DFT results

GaN, pair made of a missing gallium atom and germanium on the gallium site (v_Ga–Ge_Ga) | r²SCAN | binding energy (positive if they attract) (Ge_Ga(+1) + v_Ga(0) → Ge_Ga–v_Ga(+1)) 0.25 eV | binding energy (positive if they attract) (Ge_Ga(+1) + v_Ga(-1) → Ge_Ga–v_Ga(0)) 0.81 eV | binding energy (positive if they attract) (Ge_Ga(+1) + v_Ga(-2) → Ge_Ga–v_Ga(-1)) 1.16 eV | binding energy (positive if they attract) (Ge_Ga(+1) + v_Ga(-3) → Ge_Ga–v_Ga(-2)) 1.48 eV
4H-SiC (P63mc, no. 186), pair made of boron on the silicon site and arsenic on the silicon site (B_Si–As_Si) | HSE06 | binding energy (positive if they attract) (As_Si(+1) + B_Si(-1) → As_Si–B_Si(0)) 0.57 eV